Calculated properties

Compound & Symmetry & Functional & Result \\
\hline
CaFePuO6 & P-31c & r²SCAN+U shifted to the HSE06 gap & ordinary-ray index of refraction at a wavelength of 589 nm 2.57; refractive index at 589 nm for light polarized along c 2.20 \\
C12H11Cl2HgNOS & P-1 & r²SCAN+rVV10 shifted to the HSE06 gap & principal refractive index at 589 nm (18° from b) 1.78; index of refraction at 589 nm for light polarized 51° from the c-axis 1.93; index of refraction at 589 nm for light polarized 39° from the c-axis 2.06 \\